Calculated properties

Y6SbP2Se3 [C2/m] by DFT-r2SCAN => energy above hull 25 meV/atom, cohesive energy 5.39 eV/atom, states at Fermi level 0.31 per eV per atom, unenhanced Sommerfeld coefficient 8.9 mJ/(mol K²), density 5.35 g/cm³, formation energy with spin-orbit coupling -1.917 eV/atom
orthorhombic CaMgNb2B8 [Immm] by PBEsol+DMFT => electronic heat capacity coefficient γ 7.36 mJ/(mol K²)
orthorhombic La2Ni3As [Fmmm] by DFT-r2SCAN => energy above hull 145 meV/atom, cohesive energy 4.76 eV/atom, states at Fermi level 0.52 per eV per atom, unenhanced Sommerfeld coefficient 7.32 mJ/(mol K²), density 7.32 g/cm³
triclinic Pt4CoNi3Ga4 [P-1] by PBEsol+DMFT => electronic heat capacity coefficient γ 41.94 mJ/(mol K²)
cubic V2WFe (110) surface [Fm-3m], 4.2 Å slab by PBEsol+DMFT => electronic heat capacity coefficient γ 16.012 mJ/(mol K²)
monoclinic Ba2InSe4 [P2_1/m] by r2SCAN+rVV10 => energy above hull 45 meV/atom, cohesive energy 4.18 eV/atom, states at Fermi level 0.07 per eV per atom, unenhanced Sommerfeld coefficient 1.19 mJ/(mol K²), density 5.38 g/cm³
tetragonal ReMnIr6 [P4/mmm] by DFT-r2SCAN => energy above hull 0.0 meV/atom, cohesive energy 6.93 eV/atom, states at Fermi level 0.61 per eV per atom, unenhanced Sommerfeld coefficient 11.44 mJ/(mol K²), density 20.45 g/cm³, formation energy with spin-orbit coupling -0.235 eV/atom
orthorhombic LaAg2Al4 [Cmmm] by DFT-r2SCAN => energy above hull 112 meV/atom, cohesive energy 3.68 eV/atom, states at Fermi level 0.44 per eV per atom, unenhanced Sommerfeld coefficient 7.35 mJ/(mol K²), density 5.48 g/cm³